crystal & space group & theory & result \\
\hline
BaFeH6Na & #216 & r²SCAN & first-neighbor distance r(Fe–H) 1.59 Å; first-neighbor distance r(Ba–H) 2.72 Å; first-neighbor distance r(Na–H) 2.72 Å \\
Cl2I2MnNa2 & #12 & r²SCAN+U+rVV10 & first-neighbor distance r(Mn–Cl) 2.45 Å; first-neighbor distance r(Na–Cl) 2.73 Å; first-neighbor distance r(Mn–I) 2.99 Å \\
Y2Ga4Al3 & Cmce & r²SCAN & first-neighbor distance r(Ga–Al) 2.55 Å; first-neighbor distance r(Y–Ga) 3.09 Å \\
Ba5Pd2Zn5 & #12 & r²SCAN & first-neighbor distance r(Pd–Zn) 2.55 Å; first-neighbor distance r(Ba–Zn) 3.34 Å; smallest zinc–zinc separation d_min 3.38 Å \\
C10H15ClN4O2S & P-1 & r²SCAN+rVV10 & first-neighbor distance r(H–O) 0.98 Å; first-neighbor distance r(H–N) 1.03 Å; first-neighbor distance r(C–H) 1.08 Å; first-neighbor distance r(C–N) 1.29 Å; first-neighbor distance r(C–O) 1.33 Å; smallest carbon–carbon separation d_min 1.38 Å \\
Sr3Rh & Cmcm & r²SCAN+rVV10 & first-neighbor distance r(Sr–Rh) 2.99 Å \\
Cu2PdPt & #65 & r²SCAN & first-neighbor distance r(Pd–Cu) 2.62 Å; first-neighbor distance r(Pt–Cu) 2.62 Å \\
C26H42Si2 & #2 & r²SCAN+rVV10 & first-neighbor distance r(C–H) 1.09 Å; smallest carbon–carbon separation d_min 1.23 Å; first-neighbor distance r(Si–C) 1.84 Å \\
AgPd5Pt6 & #71 & r²SCAN & first-neighbor distance r(Pd–Ag) 2.75 Å; smallest platinum–platinum separation d_min 2.75 Å; first-neighbor distance r(Pd–Pt) 2.76 Å \\
CuFe2Ir9 & #123 & r²SCAN & first-neighbor distance r(Fe–Ir) 2.66 Å; smallest iridium–iridium separation d_min 2.68 Å; first-neighbor distance r(Ir–Cu) 2.69 Å \\
BiC2O6Sr & #15 & r²SCAN & first-neighbor distance r(C–O) 1.27 Å; first-neighbor distance r(Bi–O) 2.39 Å; first-neighbor distance r(Sr–O) 2.52 Å \\
InPd4Pt2 & #12 & r²SCAN & smallest platinum–platinum separation d_min 2.76 Å; first-neighbor distance r(Pd–In) 2.77 Å; smallest palladium–palladium separation d_min 2.78 Å \\
LaFePdSb2 & P21/m & r²SCAN & first-neighbor distance r(Fe–Sb) 2.54 Å; first-neighbor distance r(Pd–Sb) 2.70 Å; first-neighbor distance r(La–Pd) 3.21 Å \\
C13H13N3O3 & #4 & r²SCAN+rVV10 & first-neighbor distance r(H–N) 1.02 Å; first-neighbor distance r(H–O) 1.03 Å; first-neighbor distance r(C–H) 1.08 Å; first-neighbor distance r(C–O) 1.23 Å; first-neighbor distance r(C–N) 1.33 Å; smallest carbon–carbon separation d_min 1.39 Å \\
Ba3Ge2Te6 & I4/mmm & r²SCAN+rVV10 & first-neighbor distance r(Ge–Te) 2.61 Å; first-neighbor distance r(Ba–Te) 3.49 Å \\
ZnSn2F6 & P21/c & r²SCAN & first-neighbor distance r(Zn–F) 2.01 Å; first-neighbor distance r(Sn–F) 2.08 Å \\